First-principles data

hexagonal tantalum disilicide
functional: DFT-HSE06
unit cell volume (9 atoms): 129.5 Å³
volume per atom: 14.38 Å³

magnesium tin nitride in R-3m
functional: DFT-PBE
unit cell volume (hexagonal axes): 138.5 Å³
number of atoms in the cell: 12
volume per atom: 11.54 Å³

Ba2GaAsTe5 in Cmc21
functional: r2SCAN+rVV10
unit cell volume: 1227 Å³
number of atoms in the cell: 36
volume per atom: 34.08 Å³

Zn4SSeTe2 in P-42m
functional: PET-OMat-S+D3(BJ) (machine-learned potential)
unit cell volume: 196.0 Å³
number of formula units Z: 1

CrCu3Te4 in P-43m
functional: MS-B86bl
unit cell volume: 207.6 Å³
number of formula units Z: 1

PbNb5Se8 in C2/m
functional: DFT-r2SCAN
unit cell volume: 591.9 Å³
number of atoms in the cell: 28
volume per atom: 21.14 Å³

RhIr in R-3m
functional: DFT-r2SCAN
unit cell volume (hexagonal axes, Z = 3): 83.70 Å³
volume per atom: 13.95 Å³

CaZrO3 in R-3
functional: PBEsol+U
unit cell volume (hexagonal axes, 30 atoms): 405.0 Å³

Hg2CdSe3 in Imm2
functional: r2SCAN+rVV10
unit cell volume: 345.6 Å³
number of formula units Z: 2

triclinic copper(II) tungstate in P-1
functional: AM05
unit cell volume (Z = 2): 137.0 Å³
volume per atom: 11.42 Å³

Ce4N3 in Pm-3m
functional: DFT-r2SCAN
unit cell volume: 129.3 Å³
number of formula units Z: 1
volume per atom: 18.47 Å³

CsLaSe2 in P-3m1
functional: DFT-PBEsol
unit cell volume: 141.2 Å³
number of formula units Z: 1

KLi4TaO5 in P-1
functional: DFT-PBE
unit cell volume (22 atoms): 245.2 Å³

Ta2Cr3Si in P63/mmc
functional: DFT-r2SCAN
unit cell volume: 162.8 Å³
number of atoms in the cell: 12

Li2RaBi2 in P4/nmm
functional: r2SCAN+rVV10
unit cell volume (Z = 2): 289.7 Å³
volume per atom: 28.97 Å³

CuCrGeO4 in P6222
functional: PBE+U
unit cell volume: 354.1 Å³
number of formula units Z: 3
volume per atom: 16.86 Å³